Computed values

- CuLa<sub>2</sub>CsSe<sub>4</sub> (space group Cmcm, #63): DFT-HSE06 calculated band gap 1.88 eV
- BiSbTe<sub>3</sub> (space group C2/m, #12): mBEEF (remark: doubtful: it includes the strain energy of another functional's geometry) formation energy -0.09 eV/atom
- CoLa<sub>2</sub>S (space group Cmcm, #63): r2SCAN+rVV10 magnetic moment 0.00 μB/atom
- HfInCuSe<sub>2</sub>S (space group Cmcm, #63): DFT-r2SCAN energy above hull 71 meV/atom, cohesive energy 4.44 eV/atom, density 6.79 g/cm³, formation energy with spin-orbit coupling -0.991 eV/atom
- WGaLaO<sub>6</sub> (space group P2<sub>1</sub>/m, #11): DFT-r2SCAN volume 12.8 Å³/atom
- UNi<sub>2</sub>Rb<sub>2</sub>Te<sub>4</sub> (space group P-1, #2): r2SCAN+rVV10 formation energy -0.80 eV/atom
- VSbS<sub>2</sub> (space group C2/c, #15): DFT-r2SCAN (remark: metallic, and in good metals electrons carry most of the heat) bulk over shear modulus 3.56, longitudinal sound speed 4.51 km/s, transverse sound speed 2.04 km/s, mean sound speed 2.30 km/s, Debye temperature 249 K, minimum lattice thermal conductivity 0.63 W/(m K)
- CsXeF<sub>7</sub> (space group P2<sub>1</sub>3, #198): DFT-r2SCAN formation energy -1.31 eV/atom